{"formula": "triclinic Ag₂CuPd₆Zn₃", "sg": "P1̄", "xc": "PBEsol+DMFT", "electronic heat capacity coefficient γ [mJ/(mol K²)]": 9.18}